DFT results

MoNi2Ru (space group P4/mmm) | PBEsol | C13 207.8 GPa | C33 370.5 GPa | C44 168.9 GPa | polarization-averaged intraband plasma energy 6.471 eV | ħω_p,ab 6.787 eV | unscreened plasma frequency along c 5.787 eV
InAl4P4As (space group I-4, #82) | r²SCAN | C13 62.40 GPa | C33 125.9 GPa | C44 61.20 GPa | isotropic Poisson ratio (VRH) 0.263 | empirically predicted hardness HV 7.088 GPa | isotropic aggregate VP 6.754 km/s
Cs2RbI3 (space group P-3m1) | PBEsol | C13 8.81 GPa | C33 13.55 GPa | C44 8.46 GPa | isotropic Poisson ratio (VRH) 0.303 | isotropic aggregate VP 2.090 km/s | transverse sound velocity vt of the polycrystalline aggregate 1.111 km/s
Na2CdSiSe4 (space group I-42m, #121) | N12 | C13 13.81 GPa | C33 82.87 GPa | C44 11.55 GPa | isotropic Poisson ratio (VRH) 0.302 | isotropic aggregate VP 3.196 km/s | transverse sound velocity vt of the polycrystalline aggregate 1.702 km/s
Fe3Ni (space group R-3m, #166) | PBEsol | C13 83.00 GPa | C33 361.3 GPa | C44 68.12 GPa | maximum local spin moment 2.455 Bohr magnetons | isotropic Poisson ratio (VRH) 0.315 | isotropic aggregate VP 5.886 km/s
CaNbP2 (space group R-3m) | PBEsol | C13 75.18 GPa | C33 166.9 GPa | C44 87.25 GPa | polarization-averaged intraband plasma energy 3.932 eV | ħω_p,ab 4.422 eV | unscreened plasma frequency along c 2.696 eV
AuPb (space group P63/mmc, #194) | HISS+SOC | C13 54.02 GPa | C33 137.2 GPa | C44 22.40 GPa | isotropic Poisson ratio (VRH) 0.386 | isotropic aggregate VP 2.643 km/s | transverse sound velocity vt of the polycrystalline aggregate 1.138 km/s
FeBi2 (space group I4/mcm, #140) | PBEsol | C13 61.35 GPa | C33 128.5 GPa | C44 19.29 GPa | maximum local spin moment 2.484 Bohr magnetons | isotropic Poisson ratio (VRH) 0.348 | isotropic aggregate VP 3.096 km/s